KHf2N3 [I4/mmm] by GGA-PBE => total moment μ_tot 0.00 μB per formula unit
SrAuSF [Cmme] by r²SCAN+rVV10 => total moment μ_tot 0.00 μB per formula unit